Calculated properties

crystal, symmetry, case, theory, remark, cleavage energy [J/m2]
monoclinic HfSnS2Se2, P2/m, "2D sheet, N = 2 layers", PBE+D3(BJ), -, 0.37
rhombohedral InSe, R3m, "2D sheet, N = 3 layers", optB88-vdW, -, 0.29
trigonal HfSeTe, P3m1, "2D sheet, number of layers: 1", rev-vdW-DF2, doubtful: it includes the strain energy of another functional's geometry, 0.33
monoclinic Hf3ZrSe8, C2/m, "2D sheet, N = 2 layers", r2SCAN+D3(BJ), -, 0.36
4H-SnS2, P63mc, "sheet, 2 layers", PBE+D3(BJ), -, 0.33
monoclinic Sn5S7Se3, Cm, "2D sheet, number of layers: 1", PBE+D3(BJ), -, 0.34
orthorhombic SnGeSe2, Pmc2_1, "2D sheet, N = 2 layers", rev-vdW-DF2, doubtful, 0.52
α-GeSe, Pnma, "sheet, 2 layers", rev-vdW-DF2, -, 0.50
monoclinic BiSb3Se2Te4, Cm, "2D sheet, number of layers: 1", PBE+D3(BJ), -, 0.44
rhombohedral SbGaSe2Te, R3m, "2D sheet, N = 2 layers", PBE+D3(BJ), -, 0.51
monoclinic Bi2InSb3Te9, Cm, "2D sheet, number of layers: 1", PBE+D3(BJ), -, 0.46
WMoO6, Amm2, "sheet, 1 layer", rVV10, -, 0.44
rhombohedral Bi2Te3, R-3m, "2D sheet, N = 2 layers", r2SCAN+rVV10, -, 0.31
monoclinic In2SeS, Cm, "2D sheet, N = 2 layers", SevenNet-l3i5+D3(BJ) (machine-learned potential), -, 0.27
trigonal Pb3SiC2, P3m1, "2D sheet, number of layers: 1", rev-vdW-DF2, doubtful, 0.47
rhombohedral TlGaSeTe, R3m, "2D sheet, N = 4 layers", PBE+D3, doubtful: it includes the strain energy of another functional's geometry, 0.32